Li2AlH5 [P4/mmm] / DFT-HSE06 / density 0.954 g/cm³ / mean distance to the nearest neighbour 1.862 Å / lattice constant a 4.974 Å / lattice constant c 3.229 Å / mean distance from the Li site to its 10 nearest neighbours 2.408 Å
Y2CrPt3Si4 [P-4m2] / r2SCAN+rVV10 / density of states within about 0.4 eV of the Fermi level 0.343 states/eV per atom / spin polarisation near the Fermi level -1.40 % / largest spin moment on one atom 2.868 μB
AuPd2In [I4/mmm] / DFT-r2SCAN / theoretical band gap 0.00 eV
ScRu6Ga5 [Cmmm] / DFT-r2SCAN / elastic constant (C11) 342 GPa / elastic constant (C12) 120 GPa / elastic constant (C13) 151 GPa / elastic constant (C22) 340 GPa / elastic constant (C23) 152 GPa / elastic constant (C33) 308 GPa
BaTiV2O8 [P-3m1] / DFT-r2SCAN / nearest neighbours (V–O) 1.65 Å / nearest neighbours (Ti–O) 1.94 Å / nearest neighbours (Ba–O) 2.82 Å
MgP2 [P43212], substitutional carbon on the phosphorus site (CP), Wyckoff position 8b at (0.02, 0.02, 0.63), most favourable chemical potential limit for the defect / r2SCAN with HSE06 band edges / formation energy with Fermi level at valence band top (charge +1) 2.08 eV / formation energy with Fermi level at valence band top (charge 0) 2.46 eV / formation energy with Fermi level at valence band top (charge -1) 3.47 eV
PdInSb [P42/mmc], (110) surface / RPA, on RPBE's structures / adsorption energy of H in the RPA 0.02 eV / adsorption energy of CO in the RPA -0.55 eV / adsorption energy of H less that of CO in the RPA 0.57 eV
Pt7Ag5 [Pmm2] / DFT-r2SCAN / elastic constant (C44) 72.8 GPa / elastic constant (C55) 66.8 GPa / elastic constant (C66) 36.5 GPa